{"formula": "Li8SiO6 (octalithium silicate)", "sg": "#185", "xc": "rigid-ion Morse (force field)", "volume of the unit cell (30 atoms) [Å³]": 277.6, "volume per atom [Å³]": 9.252}
{"formula": "Fe2Ge2Sr", "sg": "#12", "xc": "r2SCAN meta-GGA", "unit cell volume [Å³]": 186.6, "number of formula units Z": 2, "volume per atom [Å³]": 18.66}